DFT results

Formula	Space group	Method	Result
Sr2AuNi2	Immm	DFT (r2SCAN)	unit cell volume (10 atoms) 217.0 Å³
SrLi2Al3	P6/mmm, no. 191	SG4	volume of the conventional unit cell 120.3 Å³; number of formula units Z 1
Au2VSb	I4/mcm	r²SCAN+rVV10	unit cell volume (32 atoms) 613.1 Å³
Pd13Ga5	C2/m, no. 12	DFT (r2SCAN)	unit cell volume (36 atoms) 527.4 Å³; volume per atom 14.65 Å³
Ca5P8	C2/m, no. 12	DFT (r2SCAN)	unit cell volume 585.0 Å³; number of formula units Z 2
Y3AgZn2	P-3m1	DFT (r2SCAN)	volume of the unit cell (Z = 1) 138.5 Å³
Al3GaP2As2	Amm2, no. 38	DFT (PBEsol)	unit cell volume 344.8 Å³; number of formula units Z 2; volume per atom 21.55 Å³
TaVGe	P4/nmm	DFT (r2SCAN)	unit cell volume (6 atoms) 90.90 Å³
NiOsSe4	P21/c	DFT (r2SCAN)	unit cell volume 216.8 Å³; number of atoms in the cell 12
ZrTeBrI	R3m, no. 160	HSE06+D3(BJ)	conventional cell volume (hexagonal axes) 364.1 Å³; number of atoms in the cell 12
Au2P3	C2/m, no. 12	DFT (r2SCAN)	unit cell volume 383.1 Å³; number of formula units Z 4
TaAuCuZn	F-43m, no. 216	WC	cell volume V 243.6 Å³; number of atoms in the cell 16
GaAlBi2	I-42d	r²SCAN+rVV10	cell volume (16 atoms) 507.7 Å³
CrB-type PrNi	-	DFT (r2SCAN)	unit cell volume (Z = 4) 178.1 Å³
Ba5AgZn4	P4/mmm, no. 123	r²SCAN+SOC	unit cell volume 339.2 Å³; number of atoms in the cell 10
HfNbC	R3m, no. 160	DFT (r2SCAN)	unit-cell volume (hexagonal axes) 136.7 Å³; number of formula units Z 3
Zn2PBr	I-42d, no. 122	hybrid DFT (HSE06)	unit cell volume 384.3 Å³; number of formula units Z 4
CsBeP	P63/mmc	PET-OMAD-S (machine-learned potential)	cell volume 139.9 Å³; number of atoms in the cell 6
In3AsS6	C2/c	r²SCAN+rVV10	unit cell volume (80 atoms) 1898 Å³; volume per atom 23.72 Å³
La2Er2In2O	I4/mmm, no. 139	DFT (PBEsol)	unit-cell volume (14 atoms) 366.2 Å³; volume per atom 26.16 Å³
TiNb3Re2B4	Amm2	DFT (r2SCAN)	unit cell volume 235.6 Å³; number of atoms in the cell 20
CdPbSe2	Pmc21, no. 26	HSE12s	cell volume V (Z = 2) 267.0 Å³
Cd2InSbO6	R3, no. 146	MACE-MPA-0 (machine-learned potential)	unit cell volume (hexagonal axes) 390.2 Å³; number of formula units Z 3
Mo4Al2CO	P-3m1	DFT (PBE)	conventional cell volume (8 atoms) 105.4 Å³
Cu4GeSb3	Pm-3m, no. 221	DFT (PBEsol)	volume of the conventional unit cell 146.2 Å³; number of formula units Z 1
SrFe2F6	P-31m, no. 162	r²SCAN+rVV10	cell volume V 129.3 Å³; number of formula units Z 1
La32N31Se	Pm-3m, no. 221	DFT (r2SCAN)	cell volume 1212 Å³; number of formula units Z 1; volume per atom 18.94 Å³
La2Pd4Zn3Ge3	P6/mmm, no. 191	PET-OMat-S (machine-learned potential)	unit-cell volume 226.7 Å³; number of formula units Z 1; volume per atom 18.89 Å³
ZrPdGa	Pnma, no. 62	DFT (r2SCAN)	volume of the unit cell (Z = 8) 421.9 Å³
SrAlH5	Pbcm, no. 57	DFT (r2SCAN)	conventional cell volume 290.4 Å³; number of atoms in the cell 28
L12 NbCo3	-	PET-OMat-S (machine-learned potential)	unit cell volume (Z = 1) 48.41 Å³
HfO	P-62m	MS2	volume of the conventional unit cell 73.01 Å³; number of atoms in the cell 6